Computed values

Fe15Co (Pm-3m)
functional: DFT-r2SCAN
Fe phonon band center: 220 1/cm
Co phonon band center: 223 1/cm

LaHfIn6 (P4/mmm)
functional: DFT-r2SCAN
Im ε_inter at ħω = 3 eV: 12
Im ε_inter at ħω = 5 eV: 8.7

eta-Mn3N2 (I4/mmm)
functional: DFT-r2SCAN
vibrational free energy F_vib at T = 50 K: 58 meV per atom
vibrational free energy F_vib at T = 100 K: 57 meV per atom
vibrational free energy F_vib at T = 200 K: 47 meV per atom
vibrational free energy F_vib at T = 298 K: 30 meV per atom
vibrational free energy F_vib at T = 600 K: -62 meV per atom
vibrational free energy F_vib at T = 1000 K: -240 meV per atom

BiGaSr2Te5 (Cmc21)
functional: r2SCAN + spin-orbit coupling
valence-band spin-splitting energy: 77 meV
magnitude of the conduction-band spin splitting: 15 meV
CB spin-splitting coefficient α: 0.75 eV Å

Bi2O10SeTe2 (C2/c)
functional: DFT-r2SCAN
average on-site force constant of Bi: 184 N/m
average on-site force constant of Te: 465 N/m
average on-site force constant of Se: 906 N/m
average on-site force constant of O: 217 N/m

Bi2STe2 (P21/m), electron carriers
functional: HSE06 + spin-orbit coupling
maximum S²σ/τ at 300 K: 23 ×10¹⁰ W/(m K² s)
maximum S²σ/τ at 600 K: 50 ×10¹⁰ W/(m K² s)
maximum S²σ/τ at 900 K: 69 ×10¹⁰ W/(m K² s)

Mn5Rh (P4/mmm)
functional: optB86b-vdW
net magnetization: 3.06 μB per atom

CoRh4Pt (P4/mmm)
functional: DFT-r2SCAN
per-atom electron population of the occupied Co(3d) states: 7.6
EF-referenced center of mass of the occupied Co 3d partial DOS: -2.99 eV
per-atom electron population of the occupied Rh(4d) states: 8.2
EF-referenced center of mass of the occupied Rh 4d partial DOS: -2.98 eV
per-atom electron population of the occupied Pt(5d) states: 8.8
EF-referenced center of mass of the occupied Pt 5d partial DOS: -3.95 eV

Pd16S7 (I-43m)
functional: DFT-r2SCAN
free-carrier plasma energy without interband screening: 1.88 eV
first (lowest) plasmon energy: 16.93 eV
αs (opaque sample): 49 %
luminous transmittance of a 10 nm thick film: 34 %
mean imaginary part of the interband dielectric function from 800 to 2500 nm: 33

FePd4 (I4/m)
functional: DFT-r2SCAN
per-atom electron population of the occupied Fe(3d) states: 6.3
EF-referenced center of mass of the occupied Fe 3d partial DOS: -3.91 eV
per-atom electron population of the occupied Pd(4d) states: 9.3
EF-referenced center of mass of the occupied Pd 4d partial DOS: -2.80 eV

Sr(111) in contact with ReB2(10−10)
functional: r2SCAN+rVV10
work of separation: 2.58 J/m²
work of adhesion (limited to the metal's work of cohesion): 0.86 J/m²
contact angle: 0 degrees
interface distance d_int: 2.38 Å

cubic Si(100) on a cubic RbBr(100) substrate
functional: r2SCAN+rVV10 with HSE06 band edges
VBO (Si relative to RbBr): 2.39 eV
CBO (Si relative to RbBr): -1.85 eV